a-SiO$_{2}$/largely crystalline HfO$_{2}$ with a layer of (Sn,Na)O$_{x}$, Sn:Na = 75:25 by DFT (r2SCAN) (remark: a learned potential made the glass) -> ΔV$_{th}$ -0.454 V, increase in stack thickness 2.459 Å, formation energy E$_{f}$ per cation (crystalline oxide reference) 0.185 eV
a-SiO$_{2}$/largely crystalline HfO$_{2}$ with a layer of (Sc,V)O$_{x}$, Sc:V = 75:25 by DFT (r2SCAN) (remark: a learned potential made the glass) -> ΔV$_{th}$ -0.195 V, increase in stack thickness 2.513 Å, formation energy E$_{f}$ per cation (crystalline oxide reference) 0.119 eV
amorphous SiO$_{2}$–HfO$_{2}$ dielectric stack incorporating a layer of W–Cs–O with cation fractions of 75% W and 25% Cs by DFT (r2SCAN) (remark: a learned potential made the glass) -> ΔV$_{th}$ -0.768 V, increase in stack thickness 4.31 Å, formation energy E$_{f}$ per cation (crystalline oxide reference) -0.684 eV
amorphous SiO2/largely crystalline HfO2 with an oxide layer of 50% Sm and 50% V by DFT (r2SCAN) (remark: a learned potential made the glass) -> ΔV$_{th}$ -0.241 V, increase in stack thickness 3.201 Å, formation energy E$_{f}$ per cation (crystalline oxide reference) -0.384 eV
a-SiO$_{2}$/largely crystalline HfO$_{2}$ with a layer of (Ga,Nb)O$_{x}$, Ga:Nb = 50:50 by DFT (r2SCAN) (remark: a learned potential made the glass) -> ΔV$_{th}$ -0.053 V, increase in stack thickness 2.757 Å, formation energy E$_{f}$ per cation (crystalline oxide reference) 0.173 eV